Q: What does r²SCAN give for rhombohedral ScSbO₃ (R3̄)?
A: The magnetic moment is 0.00 μB/atom.

Q: What does r²SCAN give for hexagonal RbLiTe (P6₃/mmc)?
A: The magnetic moment is 0.00 μB/atom.

Task: estimate the r²SCAN+rVV10 result for tetragonal LuAgCd₂Te₄ (I4̄2m).
Answer: magnetic moment 0.00 μB/atom

Q: What does r²SCAN+rVV10 give for orthorhombic FeWSi₂ (Amm2)?
A: The magnetic moment is 0.34 μB/atom.

Task: estimate the r²SCAN result for orthorhombic Cu₂MnFeS₄ (Pmn2₁).
Answer: magnetic moment 0.00 μB/atom

Q: What does r²SCAN give for ZnBrCl (Pna21)?
A: The magnetic moment is 0.00 μB/atom.

Q: What does GGA-PBE give for orthorhombic Lu₂Ni₃B₆ (Cmmm)?
A: The magnetic moment is 0.00 μB/atom.

Q: What does r²SCAN give for Na4In2F (Cmmm)?
A: The magnetic moment is 0.00 μB/atom.

Q: What does r²SCAN give for KRuF4 (P21/c) (remark: the magnetic order is undecided)?
A: The magnetic moment is 0.17 μB/atom.

Q: What does r²SCAN+D4 give for monoclinic (C₆O₂Cl₄)(Cl₂) (C2/c)?
A: The magnetic moment is 0.00 μB/atom.

Task: estimate the GGA-PBE result for tetragonal AgPaO₃ (I4₁/amd).
Answer: magnetic moment 0.00 μB/atom

Task: estimate the GGA-PBEsol result for rhombohedral Ca₂Pd₃Sb (R3̄m).
Answer: magnetic moment 0.00 μB/atom

Q: What does r²SCAN give for orthorhombic RbMoAsO₆ (Ima2)?
A: The magnetic moment is 0.00 μB/atom.

Task: estimate the GGA-PBE result for tetragonal BaTeS₂ (P4̄2₁m).
Answer: magnetic moment 0.00 μB/atom

Task: estimate the r²SCAN result for LiNbF6 (R-3).
Answer: magnetic moment 0.00 μB/atom

Q: What does r²SCAN+rVV10 give for rhombohedral KYTe₂ (R3̄m)?
A: The magnetic moment is 0.00 μB/atom.